Simulation summary

Compound; Space group; Theory; Result
Mn1 O6 Sr2 Ta1; P2₁/c, monoclinic; r2SCAN+U; "quadrupole coupling size (Mn) 28.9 MHz; highest NQR line (Mn) 8.64 MHz; field gradient Vzz (Ta) -16.0 ×10²¹ V/m²; field gradient's asymmetry (Ta) 0.14; quadrupole coupling size (Ta) 1227 MHz; highest NQR line (Ta) 262 MHz"
C1 Ga1 Ti6; R3̄, rhombohedral; r²SCAN; "quadrupole coupling size (Ga) 8.62 MHz; highest NQR line (Ga) 4.31 MHz; field gradient Vzz (C) 0.13 ×10²¹ V/m²; field gradient's asymmetry (C) 0.00"
Ni1 Rb1 S3 Th1; Cmcm, orthorhombic; r2SCAN+rVV10; "quadrupole coupling size (Ni) 67.4 MHz; highest NQR line (Ni) 37.9 MHz; field gradient Vzz (Th) 21.7 ×10²¹ V/m²; field gradient's asymmetry (Th) 0.41; quadrupole coupling size (Th) 1633 MHz; highest NQR line (Th) 475 MHz"
BaCoV2O8; P-3; r2SCAN+U; "quadrupole coupling size (Co) 144 MHz; highest NQR line (Co) 30.9 MHz; field gradient Vzz (V) 2.08 ×10²¹ V/m²; field gradient's asymmetry (V) 0.00; quadrupole coupling size (V) 2.62 MHz; highest NQR line (V) 0.562 MHz"
Hf2ZnN; P63/mmc; r²SCAN; "quadrupole coupling size (Zn) 33.8 MHz; highest NQR line (Zn) 10.1 MHz; field gradient Vzz (N) -0.34 ×10²¹ V/m²; field gradient's asymmetry (N) 0.00; quadrupole coupling size (N) 0.167 MHz; highest NQR line (N) 0.125 MHz"
CsNaRuCl6; C2; r2SCAN+rVV10; "quadrupole coupling size (Na) 1.27 MHz; highest NQR line (Na) 0.691 MHz; field gradient Vzz (Ru) 20.3 ×10²¹ V/m²; field gradient's asymmetry (Ru) 0.55; quadrupole coupling size (Ru) 226 MHz; highest NQR line (Ru) 64.4 MHz"